DFT results

crystal  symmetry  theory  result
cubic TaMnFeGe  F4̄3m  DFT (r2SCAN)  root-mean-square displacement of Ta along one axis at 298 K 0.049 Å; root-mean-square displacement of Mn along one axis at 298 K 0.053 Å; root-mean-square displacement of Fe along one axis at 298 K 0.055 Å; root-mean-square displacement of Ge along one axis at 298 K 0.059 Å
tetragonal Ba₂NiN₂  I4/mmm  DFT (r2SCAN)  root-mean-square displacement of Ba along one axis at 298 K 0.097 Å; root-mean-square displacement of Ni along one axis at 298 K 0.092 Å; root-mean-square displacement of N along one axis at 298 K 0.113 Å
Ba3NiIr2O9  P63/mmc  r2SCAN+U  root-mean-square displacement of Ba along one axis at 298 K 0.087 Å; root-mean-square displacement of Ni along one axis at 298 K 0.071 Å; root-mean-square displacement of Ir along one axis at 298 K 0.062 Å; root-mean-square displacement of O along one axis at 298 K 0.096 Å
orthorhombic PBr₇  Pnma  r2SCAN+rVV10  root-mean-square displacement of P along one axis at 298 K 0.193 Å; root-mean-square displacement of Br along one axis at 298 K 0.220 Å
orthorhombic Sr₃TaP₃O  Pnma  r2SCAN+rVV10  root-mean-square displacement of Sr along one axis at 298 K 0.099 Å; root-mean-square displacement of Ta along one axis at 298 K 0.078 Å; root-mean-square displacement of P along one axis at 298 K 0.099 Å; root-mean-square displacement of O along one axis at 298 K 0.093 Å
tetragonal RbCuC₂  P4₂/mmc  DFT (r2SCAN)  root-mean-square displacement of Rb along one axis at 298 K 0.195 Å; root-mean-square displacement of Cu along one axis at 298 K 0.182 Å; root-mean-square displacement of C along one axis at 298 K 0.174 Å
α-Cu₃V₂O₈  -  DFT (r2SCAN)  root-mean-square displacement of Cu along one axis at 298 K 0.108 Å; root-mean-square displacement of V along one axis at 298 K 0.087 Å; root-mean-square displacement of O along one axis at 298 K 0.109 Å
CrI3  C2/m  r2SCAN+U+rVV10  root-mean-square displacement of Cr along one axis at 298 K 0.113 Å; root-mean-square displacement of I along one axis at 298 K 0.131 Å
hexagonal CuSCN  P6₃mc  DFT (r2SCAN)  root-mean-square displacement of Cu along one axis at 298 K 0.144 Å; root-mean-square displacement of C along one axis at 298 K 0.131 Å; root-mean-square displacement of N along one axis at 298 K 0.156 Å; root-mean-square displacement of S along one axis at 298 K 0.120 Å
BaSnS3  Pnma  r2SCAN+rVV10  root-mean-square displacement of Ba along one axis at 298 K 0.098 Å; root-mean-square displacement of Sn along one axis at 298 K 0.091 Å; root-mean-square displacement of S along one axis at 298 K 0.094 Å
monoclinic NaCu₂(SeO₄)₂(OH)₂  C2/m  DFT (r2SCAN)  root-mean-square displacement of Na along one axis at 298 K 0.166 Å; root-mean-square displacement of Cu along one axis at 298 K 0.099 Å; root-mean-square displacement of H along one axis at 298 K 0.168 Å; root-mean-square displacement of Se along one axis at 298 K 0.093 Å; root-mean-square displacement of O along one axis at 298 K 0.124 Å
monoclinic BiNi₂BP₂O₁₀  P2₁/m  r2SCAN+U  root-mean-square displacement of Bi along one axis at 298 K 0.074 Å; root-mean-square displacement of Ni along one axis at 298 K 0.073 Å; root-mean-square displacement of B along one axis at 298 K 0.068 Å; root-mean-square displacement of P along one axis at 298 K 0.060 Å; root-mean-square displacement of O along one axis at 298 K 0.082 Å
tetragonal In₂BiAs  I4̄2d  r2SCAN+rVV10  root-mean-square displacement of In along one axis at 298 K 0.135 Å; root-mean-square displacement of Bi along one axis at 298 K 0.128 Å; root-mean-square displacement of As along one axis at 298 K 0.118 Å
CuInTeS  I212121  r2SCAN+rVV10  root-mean-square displacement of Cu along one axis at 298 K 0.136 Å; root-mean-square displacement of In along one axis at 298 K 0.114 Å; root-mean-square displacement of Te along one axis at 298 K 0.107 Å; root-mean-square displacement of S along one axis at 298 K 0.107 Å
α2-Ti₃Al  -  DFT (r2SCAN)  root-mean-square displacement of Ti along one axis at 298 K 0.070 Å; root-mean-square displacement of Al along one axis at 298 K 0.072 Å
hexagonal CaAl₁₂O₁₉  P6₃mc  DFT (r2SCAN)  root-mean-square displacement of Ca along one axis at 298 K 0.133 Å; root-mean-square displacement of Al along one axis at 298 K 0.059 Å; root-mean-square displacement of O along one axis at 298 K 0.065 Å
rhombohedral La₂TeI₂  R3̄m  r2SCAN+rVV10  root-mean-square displacement of La along one axis at 298 K 0.127 Å; root-mean-square displacement of Te along one axis at 298 K 0.122 Å; root-mean-square displacement of I along one axis at 298 K 0.138 Å
tetragonal Sc₂MgGa₂  P4/mbm  DFT (r2SCAN)  root-mean-square displacement of Sc along one axis at 298 K 0.090 Å; root-mean-square displacement of Mg along one axis at 298 K 0.103 Å; root-mean-square displacement of Ga along one axis at 298 K 0.085 Å
orthorhombic Na₂ZnBr₄  Pnma  r2SCAN+rVV10  root-mean-square displacement of Na along one axis at 298 K 0.187 Å; root-mean-square displacement of Zn along one axis at 298 K 0.162 Å; root-mean-square displacement of Br along one axis at 298 K 0.171 Å
trigonal Mo₂C  P3̄m1  DFT (r2SCAN)  root-mean-square displacement of Mo along one axis at 298 K 0.052 Å; root-mean-square displacement of C along one axis at 298 K 0.062 Å
orthorhombic CoVO₄  Cmcm  r2SCAN+U  root-mean-square displacement of Co along one axis at 298 K 0.055 Å; root-mean-square displacement of V along one axis at 298 K 0.058 Å; root-mean-square displacement of O along one axis at 298 K 0.074 Å
orthorhombic Ba₄Hf₃TiO₁₂  Amm2  DFT (r2SCAN)  root-mean-square displacement of Ba along one axis at 298 K 0.078 Å; root-mean-square displacement of Hf along one axis at 298 K 0.052 Å; root-mean-square displacement of Ti along one axis at 298 K 0.066 Å; root-mean-square displacement of O along one axis at 298 K 0.088 Å
Cu2MnSiS4  Pmn21  DFT (r2SCAN)  root-mean-square displacement of Cu along one axis at 298 K 0.122 Å; root-mean-square displacement of Mn along one axis at 298 K 0.113 Å; root-mean-square displacement of Si along one axis at 298 K 0.086 Å; root-mean-square displacement of S along one axis at 298 K 0.095 Å
tetragonal NaPrO₂  I4₁/amd  DFT (r2SCAN)  root-mean-square displacement of Na along one axis at 298 K 0.150 Å; root-mean-square displacement of Pr along one axis at 298 K 0.072 Å; root-mean-square displacement of O along one axis at 298 K 0.091 Å